Simulation summary

r2SCAN gives Hf$_3$VRh$_4$ (I4/mmm) (remark: doubtful) a unit cell volume of 263.8 Å³ and a number of formula units Z of 2.
PET-OMat-S (machine-learned potential) gives FeInGaSe$_4$ (I$\bar{4}$) a volume of the unit cell of 372.8 Å³, a number of formula units Z of 2 and a volume per atom of 26.63 Å³.
r2SCAN gives Mn2Fe2BSb2 (I4/m) a unit cell volume (Z = 4) of 411.9 Å³.
PET-OMAD-S (machine-learned potential) predicts that Ga$_4$PN$_3$ (Cm) has a unit cell volume of 213.6 Å³ and a number of atoms in the cell of 16.
r2SCAN predicts that C (Fd-3m) has a volume of the unit cell of 45.13 Å³ and a number of atoms in the cell of 8.
r²SCANh gives LuCuO2 (R-3m) a volume of the conventional unit cell (hexagonal axes) of 173.4 Å³, a number of atoms in the cell of 12 and a volume per atom of 14.45 Å³.
PET-OMat-S (machine-learned potential) gives In$_2$AuCl$_3$ (P$\bar{3}$m1) a unit cell volume (Z = 1) of 171.3 Å³ and a volume per atom of 28.55 Å³.
r2SCAN gives Nb$_3$NiSi$_2$ (Cmcm) a unit-cell volume (Z = 4) of 362.2 Å³.